First-principles data

Within DFT (PBEsol), CuVN₂ (R3̄m) is found to have a unit cell volume (hexagonal axes, 12 atoms) of 107.0 Å³.
WRuIr₂ (Amm2) was studied in hybrid DFT (HSE06), where its volume of the conventional unit cell (Z = 4) equals 225.2 Å³ and its volume per atom equals 14.07 Å³.
Within DFT (r2SCAN), Sn₃Ge₅Si₆ (Cm) is found to have a cell volume (Z = 2) of 663.5 Å³.
Within DFT (r2SCAN), SrTiF₆ (R3̄) is found to have a unit-cell volume (hexagonal axes, Z = 3) of 440.9 Å³ and a volume per atom of 18.37 Å³.
Within DFT (r2SCAN), Sc₃Co₄Al (Pmmm) is found to have a cell volume (Z = 1) of 115.1 Å³.
Au3Ag3Sn2 (P-6m2) was studied in SevenNet-l3i5 (machine-learned potential), where its unit cell volume (Z = 1) equals 157.4 Å³.
Within DFT (r2SCAN), Sc₂ZrN₃ (P4/nmm) is found to have a unit cell volume of 139.2 Å³, a number of atoms in the cell of 12 and a volume per atom of 11.60 Å³.
Eu₂Pb (Pnma) was studied in DFT (r2SCAN), where its unit cell volume equals 409.8 Å³, its number of atoms in the cell equals 12 and its volume per atom equals 34.15 Å³.
Within r2SCAN+D4, SbAsF₈ (P1) is found to have a unit-cell volume (Z = 1) of 146.1 Å³.
Within r2SCAN+U+rVV10, TlPbMnCl6 (P1) is found to have a unit cell volume (Z = 1) of 228.2 Å³ and a volume per atom of 25.36 Å³.
Li6Eu6As17 (I-43m) was studied in PBE+U, where its unit cell volume equals 1375 Å³ and its number of formula units Z equals 2.
Within r2SCAN+D3(BJ), wurtzite GaAs is found to have a cell volume of 90.29 Å³ and a number of formula units Z of 2.
Y3CrPd12 (P4/mmm) was studied in DFT (r2SCAN), where its volume of the conventional unit cell equals 265.4 Å³ and its number of formula units Z equals 1.
La3PtSi3 (Imm2) was studied in r2SCAN+rVV10, where its conventional cell volume (Z = 2) equals 335.2 Å³.
pyrochlore Y₂Hf₂O₇ (Fd3̄m) was studied in DFT (r2SCAN), where its cell volume equals 1144 Å³ and its number of formula units Z equals 8.
Within DFT (PBEsol), Pb₂SbVO₆ (Pmm2) is found to have a cell volume V of 144.2 Å³ and a number of atoms in the cell of 10.